Within OFR2, NbMo3CN3 in #156 is found to have a unit cell volume (Z = 1) of 82.43 Å³.
Al2HfTe5 in #12 was studied in r2SCAN+rVV10, where its volume of the unit cell (Z = 12) equals 3083 Å³ and its volume per atom equals 32.11 Å³.